When SrZnF₄ (strontium zinc fluoride) in Cmc2₁ is calculated with r2SCAN (remark: signs depend on the cell's orientation), the electrons' part of the Pockels coefficient (r42) is 0.08 pm/V, the electrons' part of the Pockels coefficient (r23) is 0.08 pm/V, the electrons' part of the Pockels coefficient (r33) is -0.07 pm/V, the electrons' part of the Pockels coefficient (r13) is -0.01 pm/V and the electrons' part of the Pockels coefficient (r51) is -0.01 pm/V.

We ran r2SCAN+rVV10 with HSE06 band edges on the GeSb₂Te₄(0001)/Ag₂BaS₂(0001) interface and found that its valence offset (film less substrate) is 0.476 eV and its conduction offset (film less substrate) is -1.28 eV.

We ran vdW-DF-cx on rokühnite (H₄FeO₂Cl₂) (+3% uniaxial strain along [001], other dimensions held) (remark: doubtful) and found that its energy relative to the unstrained cell is 1.662 meV/atom.

When NaMg₄PAs₂ in P4/mmm is calculated with optPBE-vdW (remark: doubtful: the cell is unstable against strain in DFT), the elastic constant C11 is 87.07 GPa, the elastic constant C12 is 13.60 GPa, the elastic constant C13 is 7.89 GPa, the elastic constant C33 is 51.83 GPa and the elastic constant C44 is -17.58 GPa.